{"formula": "TlPt2Se3", "sg": "P-3m1", "case": "at 600 K", "xc": "r2SCAN", "cubic force at classical thermal amplitudes (% of harmonic)": 24, "percentage share of four-phonon interactions in the scattering of heat-conducting phonons": 20, "percentage contribution of tunneling to thermal conductivity": 10}
{"formula": "Ba2YScS5", "sg": "Cmc21", "case": "at 300 K", "xc": "r²SCAN+rVV10", "cubic force at classical thermal amplitudes (% of harmonic)": 18, "percentage share of four-phonon interactions in the scattering of heat-conducting phonons": 6, "percentage contribution of tunneling to thermal conductivity": 8}